Simulation summary

With r2SCAN, we obtain for ordered Sn<sub>0.5</sub>Ge<sub>0.25</sub>Si<sub>0.25</sub> [No. 115] a unit cell volume (4 atoms) of 111.7 Å³.

With PBE, we obtain for potassium cuprate(III) (KCuO<sub>2</sub>) [No. 63] a unit cell volume (16 atoms) of 293.4 Å³.

With rev-vdW-DF2, we obtain for W2VSnS8 [Imm2] a unit cell volume (Z = 2) of 454.6 Å³ and a volume per atom of 18.94 Å³.

Calculations on Al<sub>2</sub>LaSrSi<sub>2</sub> [No. 164] with WC yield a unit cell volume of 139.8 Å³ and a number of atoms in the cell of 6.

With PET-OMAD-S (machine-learned potential), we obtain for Ge3SiO8 [C2/m] a unit cell volume (24 atoms) of 216.2 Å³.

Calculations on TiCrH4 [P4/mmm] with r2SCAN yield a unit cell volume (6 atoms) of 41.76 Å³.

Calculations on ordered Hf<sub>0.5</sub>Ti<sub>0.5</sub>S<sub>0.5</sub>Se<sub>1.5</sub> [No. 156] with PBE+D3(BJ) yield a unit cell volume (12 atoms) of 260.9 Å³.

Calculations on ErPrK<sub>2</sub>S<sub>4</sub> [No. 10] with r²SCAN+rVV10 yield a unit cell volume of 211.4 Å³, a number of formula units Z of 1 and a volume per atom of 26.43 Å³.

Calculations on AuPdSrGe<sub>2</sub> [No. 22] with r²SCAN+SOC yield a unit cell volume of 410.7 Å³ and a number of atoms in the cell of 20.

Calculations on cubic SRO [No. 221] with CHGNet 0.3.0 (machine-learned potential) yield a unit cell volume of 63.20 Å³, a number of formula units Z of 1 and a volume per atom of 12.64 Å³.

Calculations on hexagonal Li3Sb [P63/mmc] with PBEsol yield a unit cell volume of 154.2 Å³, a number of atoms in the cell of 8 and a volume per atom of 19.27 Å³.

Calculations on ZnCuV<sub>2</sub> [No. 40] with SevenNet-0 (machine-learned potential) yield a unit cell volume (16 atoms) of 214.1 Å³.

Calculations on Al(SO4)(OH) [C2/c, #15] with r2SCAN yield a unit cell volume of 307.2 Å³, a number of formula units Z of 4 and a volume per atom of 9.600 Å³.

Calculations on Ga2AlP3 [C222] with HSE06 yield a unit cell volume of 489.7 Å³ and a number of atoms in the cell of 24.

Calculations on La3CI6 [P-1] with r²SCAN+rVV10 yield a unit cell volume (20 atoms) of 788.6 Å³ and a volume per atom of 39.43 Å³.

With PBEsol, we obtain for GaAlAg<sub>2</sub>Te<sub>4</sub> [No. 82] a unit cell volume of 481.6 Å³ and a number of formula units Z of 2.